Simulation summary

compound	symmetry	functional	result
Na2InMoF8	Cmmm, No. 65	r2SCAN+U	unit cell volume (24 atoms) 339.6 Å³; volume per atom 14.15 Å³
Li2SbBiO6	R3	MACE-MPA-0 (machine-learned potential)	unit cell volume (hexagonal axes, 30 atoms) 370.6 Å³
wurtzite-stannite Cu2ZnGeS4	-	HSE06 hybrid DFT	volume of the conventional unit cell 302.6 Å³; number of atoms in the cell 16
PtCoCu2	I-4m2, No. 119	EAM (force field)	unit cell volume (8 atoms) 94.84 Å³
EuAuSi	P63/mmc, No. 194	r2SCAN meta-GGA	cell volume 275.9 Å³; number of atoms in the cell 12
Ge5Sn	I-4m2	DFT (PBE)	unit cell volume 312.1 Å³; number of atoms in the cell 12; volume per atom 26.01 Å³
YRhSn2	Cmcm, No. 63	r2SCAN meta-GGA	volume of the unit cell 348.2 Å³; number of atoms in the cell 16; volume per atom 21.76 Å³
CaMg2Bi2	P-3m1, No. 164	PET-OMAD-S+D3(BJ) (machine-learned potential)	unit cell volume 139.5 Å³; number of atoms in the cell 5; volume per atom 27.91 Å³
Th2ReTc2Al	Cmcm, No. 63	r2SCAN meta-GGA	volume of the unit cell (Z = 4) 469.9 Å³
SnZn4O5	R3m, No. 160	DFT (PBE)	unit cell volume (hexagonal axes) 405.1 Å³; number of atoms in the cell 30
Nb2CoRh5	I4/mmm, No. 139	PET-OMat-S (machine-learned potential)	conventional cell volume (Z = 2) 231.0 Å³; volume per atom 14.44 Å³
Cs2VMnF6	Fm-3m	DFT (PBEsol)	volume of the conventional unit cell 621.2 Å³; number of atoms in the cell 40; volume per atom 15.53 Å³
VSn4Se10	C2/m, No. 12	rVV10	unit cell volume 773.3 Å³; number of formula units Z 2
C9H12N2O2S	P21	r2SCAN+rVV10	unit cell volume (Z = 2) 472.7 Å³
NaTlO	Pnma, No. 62	r2SCAN meta-GGA	volume of the conventional unit cell (12 atoms) 225.6 Å³
CuSiAsS	R3m, No. 160	DFT-LDA	unit-cell volume (hexagonal axes, 12 atoms) 218.1 Å³
LaAu5	F-43m, No. 216	vdW-DF-cx	cell volume V 476.7 Å³; number of formula units Z 4
BeFeSi	I4mm, No. 107	WC	unit cell volume (Z = 2) 57.55 Å³
Ag8Sn	I4/mmm, No. 139	PET-OMat-S (machine-learned potential)	unit cell volume (Z = 2) 333.3 Å³
FeBC	P63mc	PET-OMat-S (machine-learned potential)	volume of the conventional unit cell (6 atoms) 46.65 Å³; volume per atom 7.775 Å³
Ti2SnS6	P-31m, No. 162	rev-vdW-DF2	unit cell volume (9 atoms) 184.0 Å³; volume per atom 20.45 Å³
MoGeSi	P4/nmm	DFT (PBEsol)	volume of the unit cell (Z = 2) 88.70 Å³; volume per atom 14.78 Å³
CuNbO3	Cc, No. 9	MACE-MPA-0+D3(BJ) (machine-learned potential)	volume of the conventional unit cell 227.2 Å³; number of atoms in the cell 20
LaSi2	I4/mmm, No. 139	r2SCAN meta-GGA	cell volume V 156.8 Å³; number of atoms in the cell 6; volume per atom 26.13 Å³